## Ta4N5(100) deposited on gallium germanium telluride (0001)
r²SCAN+rVV10 with HSE06 band edges results
remark: this method failed a lab check: a barrier's change between two metals on one substrate
barrier height Φ_Bn: 0.04 eV
barrier height Φ_Bp: 0.76 eV

## LiCuCO3 (P21/c), chlorine-for-oxygen substitution (Cl_O), Wyck. 4e, frac. coords [0.14, -0.0, 0.32]
r²SCAN with HSE06 band edges results
(1+/0) defect level above the top of the valence band: 0.90 eV
(1+/0) defect level below the bottom of the conduction band: 2.66 eV
(0/1-) defect level above the top of the valence band: 1.06 eV
(0/1-) defect level below the bottom of the conduction band: 2.50 eV

## Ca3UO6 (R-3)
r²SCAN results
static k value: 9.5

## Si-I, tellurium–boron defect pair (Te_Si–B_Si)
r²SCAN results
minimum energy found with respect to the nearest pair for charge +1 and defect–defect distance 3.85 Å: 0.16 eV
minimum energy found with respect to the nearest pair for charge +1 and defect–defect distance 4.52 Å: 0.33 eV
minimum energy found with respect to the nearest pair for charge +1 and defect–defect distance 5.45 Å: 0.38 eV

## MgAg4 (I4/m)
r²SCAN results
stiffness matrix element C11: 124 GPa
stiffness matrix element C12: 69.9 GPa
stiffness matrix element C13: 81.1 GPa
stiffness matrix element C33: 111 GPa
stiffness matrix element C44: 47.0 GPa
stiffness matrix element C66: 35.2 GPa

## BaEuI2F2 (P4mm)
r²SCAN+rVV10 results
electric field gradient V_zz at Ba: 5.23 ×10²¹ V/m²
EFG asymmetry parameter η at the Ba site: 0.00
magnitude of C_Q(Ba): 29.8 MHz
highest ν_NQR(Ba): 14.9 MHz
electric field gradient V_zz at Eu: 11.2 ×10²¹ V/m²
EFG asymmetry parameter η at the Eu site: 0.00

## CsNaTiSe3 (Cmcm)
r²SCAN+rVV10 results
energy separation between the two highest valence bands: 0.04 eV

## Pb2CuO2Cl2 (I4/mmm)
r²SCAN+U+rVV10 results
computed smallest direct band-gap energy E_g,dir: 1.39 eV
computed band gap with SOC: 1.36 eV

## (11-20) NaAg2TlSe2 surface (P-3m1), thickness t = 6.7 Å
PBEsol results
surface ionization potential (IP): 4.82 eV

## (105) Mn4RuGa5 surface (P4/mmm)
r²SCAN results
surface energy σ: 1.11 J/m^2

## CsSnS3 (P-1), at a temperature of 300 K
r²SCAN+rVV10 results
median heat-carrier speed in the least thermally conductive direction: 0.88 km s⁻¹
median heat-carrier lifetime in the least thermally conductive direction: 12 ps

## CuAg3Ga2Al2Te8 (C2)
GAM results
remark: doubtful: it includes the strain energy of another functional's geometry
E_mix (ref. Cu2GaAlTe4 and Ag2GaAlTe4, both I-42m): 7.946 meV atom⁻¹

## LiNbO3 (Amm2)
r²SCAN shifted to the HSE06 gap results
lowest photon energy with direct absorption coefficient α_dir ≥ 1 μm⁻¹: 4.16 eV
computed offset of the absorption onset above the band gap: 0.67 eV
lowest photon energy with direct absorption coefficient α_dir ≥ 10 μm⁻¹: 5.03 eV
α at 589 nm (direct transitions only): 0.00 per μm
ideal solar cell efficiency for a 0.5 μm thick absorber with direct absorption only: 0.0 %

## Ge5Si11 (P1), carbon-for-germanium substitution (C_Ge), 1a site (0, 0, 0), most favorable growth conditions for the defect
r²SCAN with HSE06 band edges results
formation energy for E_F in the middle of the band gap: 2.29 eV

## pentaniobium trisilicide (110)/NiSi3P4(102)
r²SCAN+rVV10 results
remark: this method failed a lab check: work of separation
work of separation: 3.24 J/m^2

## Mg2AgAl3 (P63/mmc)
r²SCAN results
width of the photon-energy range with hyperbolic dispersion: 0.00 eV
avg. Im ε_inter for λ from 800 to 2500 nm: 77

## YZn2Ge (Amm2)
r²SCAN+SOC results
formation energy from the elements: -0.45 eV per atom

## Fr2NaAcF6 (Fm-3m)
r²SCAN results
energy separation between the two highest valence bands: 0.00 eV

## Cu2CdSnSe3S (Cm), N on S's site
r²SCAN with HSE06 band edges results
(0/1-) defect level above the top of the valence band: 0.04 eV
(0/1-) defect level below the bottom of the conduction band: 0.70 eV

## Sc6PdIn2 (P-62m)
r²SCAN results
ρλ along the worst axis: 62.7 ×10⁻¹⁶ Ω m²
spin polarization of the current: 7 %

## In4AsP3 (P-43m), at a temperature of 600 K
r²SCAN+rVV10 results
ω at 50% κ_ph accumulation: 40 1/cm
ω at 90% κ_ph accumulation: 82 1/cm

## Mg3Ta3W2Au4 (P4/mmm), spin-orbit: if heavy
the Boltzmann equation for a metal (r²SCAN, scaled by Ziman's formula, with PBEsol's spin-orbit correction) results
phonon-limited resistivity at 77 K from the Ziman formula (r2SCAN, including any spin-orbit correction): 5.18 μΩ-cm

## KCrGeS3 (P21/m)
r²SCAN results
magnetization M: 0.50 Bohr magnetons per atom

## CaMnTi(PO4)3 (Cc)
r²SCAN+U results
compression modulus: 126 GPa